When Sc2CCl2 (space group R-3m) (temperature: 600, doping: 20) is calculated with r2SCAN meta-GGA, the conductivity effective mass at an electron concentration of 10²⁰ cm⁻³ and 600 K is 0.70 m_0, the n-type Fermi surface complexity factor Nv*K* at 10²⁰ cm⁻³ and 600 K is 5.8, the maximum n-type power factor along the best axis at 600 K (τ = 10 fs) is 74.4 μW/(cm K²), the conductivity effective mass at a hole concentration of 10²⁰ cm⁻³ and 600 K is 2.19 m_0, the complexity factor (p-type, 10²⁰ carriers/cm³, 600 K) is 1.8 and the (S²σ)_max for hole doping along the highest-PF axis (CRTA, τ = 10 fs, T = 600 K) is 44.3 μW/(cm K²). When Sc2GeS (space group I41/amd, No. 141) is calculated with r2SCAN meta-GGA, the E_f is -1.55 eV atom⁻¹. We ran Stillinger-Weber (force field) on ZnCd3S4 (space group P-43m, No. 215) and found that its ΔE_mix vs. F-43m ZnS and F-43m CdS is 16.88 meV atom⁻¹. When GeSiO4 (space group Cc, No. 9) (+2% biaxial strain in the (100) plane) is calculated with DFT (PBEsol), the electron band mass is 0.54 m_0. When Hf2WCN2 (space group P3m1, No. 156) is calculated with DFT (PBEsol), the average volume per atom is 11.2 A^3/atom. When LaBrCl (space group I4mm, No. 107) is calculated with r2SCAN+rVV10, the average volume per atom is 26.9 A^3/atom. We ran r2SCAN+rVV10 on BaRh4P4 (space group Cmmm, No. 65) and found that its average volume per atom is 21.5 A^3/atom. When AlBPSb (space group P3m1, No. 156) is calculated with AM05, the average volume per atom is 19.3 A^3/atom.